[r2SCAN with the coupling to phonons] Sc2MgZn3 intermetallic (P-3m1, No. 164): linear specific heat coefficient γ_el (r2SCAN, incl. any SOC correction) = 10.28 mJ/(mol K²)
[MACE-MPA-0 (machine-learned potential)] vanadium molybdenum tungsten sulfide VMoWS4 (Cm, No. 8) (remark: not the ground state): heat of formation = -0.70 eV/atom